First-principles data

1. ScOI (space group Pmmn): HSE06+D3 unit cell volume 132.2 Å³, number of formula units Z 2, volume per atom 22.04 Å³
2. orthorhombic BaTiTa3Nb4O14 (space group Pmc21): r2SCAN unit cell volume (Z = 2) 566.7 Å³
3. orthorhombic Sc3InGaN5 (space group Imm2): PBEsol unit cell volume 222.4 Å³, number of formula units Z 2, volume per atom 11.12 Å³
4. tetragonal Ni5SnSb (space group P4/mmm): SevenNet-0 (machine-learned potential) unit cell volume 100.1 Å³, number of atoms in the cell 7
5. orthorhombic SnHfO4 (space group Pmn21): MACE-MPA-0 (machine-learned potential) unit cell volume (Z = 2) 151.8 Å³, volume per atom 12.65 Å³
6. Cu2PdSn (space group Pmmn): r2SCAN unit cell volume (Z = 2) 117.5 Å³
7. monoclinic C14H8Cl2N4O2 (space group C2/m): r²SCAN+rVV10 unit cell volume 1351 Å³, number of formula units Z 4
8. cubic LiBa2TcO6 (space group Fm-3m): r²SCAN+rVV10 unit cell volume (40 atoms) 521.2 Å³
9. trigonal Ti2Sn3C5 (space group P3m1): r²SCAN-L unit cell volume (10 atoms) 147.7 Å³
10. tetragonal ordered Mg0.75Cd0.25S (space group P-4m2): HSE06 unit cell volume 186.9 Å³, number of atoms in the cell 8
11. orthorhombic SnBi3 (space group Pmmn): r²SCAN+rVV10 unit cell volume (8 atoms) 267.4 Å³
12. tetragonal AlB3N4 (space group P-4m2): PBEsol unit cell volume 55.25 Å³, number of atoms in the cell 8
13. rhombohedral ordered In0.4Al0.6P (space group R3m): PET-OMat-S (machine-learned potential) unit cell volume (hexagonal axes, 30 atoms) 688.6 Å³, volume per atom 22.95 Å³
14. anatase (titanium dioxide): SCAN unit cell volume 136.7 Å³, number of atoms in the cell 12, volume per atom 11.39 Å³
15. trigonal ordered Hf0.2Ti0.8Se2 (space group P-3m1): PBE+D3(BJ) unit cell volume 318.1 Å³, number of atoms in the cell 15
16. monoclinic ferrous chloride (space group C2/m): rev-vdW-DF2 (remark: not the ground state) unit cell volume 123.4 Å³, number of atoms in the cell 6
17. MgCd2O3 (space group Cmc21): r2SCAN unit cell volume (24 atoms) 349.0 Å³
18. rhombohedral Ag6Al (space group R-3): r2SCAN unit cell volume (hexagonal axes) 356.1 Å³, number of atoms in the cell 21
19. cubic LiScIrSb (space group F-43m): WC unit cell volume 260.7 Å³, number of atoms in the cell 16
20. C15 HfNi2 (space group Fd-3m): PBE unit cell volume 332.4 Å³, number of formula units Z 8, volume per atom 13.85 Å³
21. CsBa4Hf2Ta3O16 (space group P4/mmm): r2SCAN unit cell volume 397.0 Å³, number of atoms in the cell 26
22. orthorhombic PtRuO4 (space group Cmmm): r2SCAN unit cell volume (12 atoms) 128.6 Å³
23. rhombohedral ordered Cd0.75Hg0.25S0.75Se0.25 (space group R3m): PET-OMat-S (machine-learned potential) unit cell volume (hexagonal axes) 654.4 Å³, number of atoms in the cell 24
24. Nb15V (space group Cmmm): GFN1-xTB (tight binding) unit cell volume (32 atoms) 588.0 Å³